First-principles data

Crystal & Space group & Case & Theory & Result \\
\hline
BaIrPdGe2 & I-4m2 & - & r²SCAN & N(EF) 0.48 per eV per atom \\
Ga3Al3P5As & P2 & neutral Ga_{Al} (next to 4 P), 24-atom cell, from the pure elements & r²SCAN & defect formation energy 0.44 eV \\
ordered Sr0.2Ca0.8Ag & P4/mmm & +1% biaxial strain in the (001) plane, other dimensions held & HISS & calculated electronic band gap 0.00 eV \\
EuMgSi2O6 & C2/c & - & r²SCAN & electron effective mass along an axis tilted 12 degrees from [10−1] 0.40 m_e; electron mass transverse to that direction 0.45 m_e \\
Heusler TaCo2Al & - & +1% biaxial strain in the (110) plane & MACE-MPA-0 (machine-learned potential) & E_strained − E_unstrained 2.914 meV per atom; average in-plane normal stress (+ tensile, − compressive) 3.523 GPa \\
Ca4Cu & C2/m & - & r²SCAN with the coupling to phonons & Sommerfeld constant γ from r2SCAN 10.62 mJ/(mol K²) \\
K3Cu2MnBr9 & P-3m1 & - & HSE & size of the largest magnetic moment inside any manganese atomic sphere 4.33 Bohr magnetons; size of the largest magnetic moment inside any copper atomic sphere 0.38 Bohr magnetons; size of the largest magnetic moment inside any bromine atomic sphere 0.13 Bohr magnetons \\
Y2Ti2Co15 & R-3m & - & r²SCAN & maximum ρλ over the transport axes 21.0 ×10⁻¹⁶ Ω m²; current spin polarisation P 63 % \\